First-principles data

Ru7IrO16 (space group Immm) by r2SCAN -> vibrational entropy S_vib at T = 50 K 12 J/(mol K), vibrational entropy S_vib at T = 100 K 62 J/(mol K), vibrational entropy S_vib at T = 200 K 211 J/(mol K), vibrational entropy S_vib at T = 298 K 358 J/(mol K), vibrational entropy S_vib at T = 600 K 703 J/(mol K), vibrational entropy S_vib at T = 1000 K 991 J/(mol K)
Ta3Co7NiAl (space group P3m1) by PBEsol+DMFT -> electronic specific heat coefficient Cel/T 77.54 mJ/(mol K²)
PuHI (space group P4/nmm) by r2SCAN+rVV10 -> energy above the convex hull 3 meV atom⁻¹, E_coh 3.51 eV/atom, electronic density of states at the Fermi level N(EF) 0.20 per eV per atom, bare Sommerfeld coefficient 1.44 mJ/(mol K²), volumetric mass density 9.22 g/cm3, ΔEf with SOC -0.913 eV/atom
As (space group Pm-3m) by r2SCAN -> energy above the convex hull 166 meV atom⁻¹, E_coh 2.71 eV/atom, electronic density of states at the Fermi level N(EF) 0.39 per eV per atom, bare Sommerfeld coefficient 0.93 mJ/(mol K²), volumetric mass density 6.28 g/cm3; vs measured: As (A7, R-3m): density 5.72 g/cm³ (298 K); As (R-3m): cohesive energy 302.5 kJ/mol, or 3.135 eV per atom (atomisation enthalpy), Sommerfeld coefficient 0.19 mJ/(mol K²) (low-temperature calorimetry)